IrGe₂ (Pnnm) by r²SCAN => unit cell volume (6 atoms) 102.8 Å³
Mo₃TaTi₂ (P4mm) by HSEsol => volume of the conventional unit cell (6 atoms) 94.38 Å³
CsCl-type RuTi by SevenNet-l3i5 (machine-learned potential) => conventional cell volume (Z = 1) 29.34 Å³
Hf₆RbN₈ (P2/m) by r²SCAN => volume of the conventional unit cell 222.6 Å³, number of formula units Z 1, volume per atom 14.84 Å³
SnGeSi2O8 (P3) by r²SCAN => conventional cell volume 213.7 Å³, number of formula units Z 1, volume per atom 17.81 Å³
KAu (Pnma) by PBE => conventional cell volume 271.4 Å³, number of atoms in the cell 8
Cu2SiO4 (P42/nnm) by r²SCAN+U => unit-cell volume (14 atoms) 155.3 Å³
NbTa₄C₅ (R3̄m) by PBE => unit-cell volume (hexagonal axes) 337.1 Å³, number of formula units Z 3
CuW₂Ta₂ (I4/mmm) by PET-OMat-S (machine-learned potential) => conventional cell volume 162.0 Å³, number of atoms in the cell 10, volume per atom 16.20 Å³
CuPt₂Ta (Pmmm) by HSE06 => unit cell volume 59.43 Å³, number of atoms in the cell 4
AlLa₃O₆ (Cmc2₁) by r²SCAN+rVV10 => unit-cell volume (40 atoms) 616.0 Å³, volume per atom 15.40 Å³
D019 SnFe₃ by PBE => volume of the conventional unit cell 111.5 Å³, number of atoms in the cell 8, volume per atom 13.93 Å³
Al₃AgNi₂ (P3m1) by EAM (force field) (remark: doubtful: it relaxed to a cell whose proportions differ from the given one's by over 8%) => unit cell volume 90.14 Å³, number of formula units Z 1
Rh₆NaGe₄ (P6̄m2) by PBEsol => cell volume (Z = 1) 165.7 Å³
Nb₂TaPO₁₀ (P4̄) by PET-OMat-S+D3(BJ) (machine-learned potential) => unit cell volume (Z = 1) 181.3 Å³, volume per atom 12.95 Å³
Rb₄I₃BrF₄ (Amm2) by WC => unit cell volume (Z = 2) 670.3 Å³
NbTa₂Se₃ (R32) by MS-PBEl => unit cell volume (hexagonal axes, Z = 3) 313.3 Å³
CaSb₂O₄ (C2/m) by r²SCAN+rVV10 => conventional cell volume (28 atoms) 458.4 Å³
SnCdAg₂Te₃S (P1) by r²SCAN => unit cell volume 251.0 Å³, number of atoms in the cell 8
VRuGa (P63/mmc) by r²SCAN => volume of the unit cell 81.46 Å³, number of formula units Z 2, volume per atom 13.58 Å³
MgCd5Se6 (R3) by OFR2 => conventional cell volume (hexagonal axes, Z = 3) 1001 Å³
Cu₂GeO₃ (P1̄) by r²SCAN => cell volume (12 atoms) 144.8 Å³, volume per atom 12.07 Å³
PtCo (P6₃/mmc) by EAM (force field) => unit cell volume 51.51 Å³, number of atoms in the cell 4, volume per atom 12.88 Å³
ordered Cd₀.₂₅Zn₀.₇₅Te (Pm) by PBEsol => conventional cell volume (8 atoms) 235.2 Å³
ordered InP₀.₅As₀.₅ (R3m) by SevenNet-l3i5+D3(BJ) (machine-learned potential) => unit cell volume (hexagonal axes) 324.7 Å³, number of atoms in the cell 12
PbCuEr (P6₃mc) by SevenNet-0 (machine-learned potential) => unit cell volume 134.2 Å³, number of atoms in the cell 6, volume per atom 22.36 Å³
CaSr₂BaSe₄ (P2/m) by r²SCAN+rVV10 => volume of the unit cell 246.1 Å³, number of formula units Z 1
AgZrSc₄ (P4/mmm) by r²SCAN => conventional cell volume (6 atoms) 138.4 Å³
TaS₂H (R3m) by rVV10 => volume of the conventional unit cell (hexagonal axes, Z = 3) 186.3 Å³
Cu₂AgPS₄ (I4̄2m) by PBEsol => unit cell volume 286.8 Å³, number of formula units Z 2, volume per atom 17.93 Å³
InSb by PET-OMAD-S (machine-learned potential) => volume of the unit cell 276.8 Å³, number of formula units Z 4
RhNdGe₃ (I4mm) by r²SCAN => volume of the conventional unit cell 194.3 Å³, number of atoms in the cell 10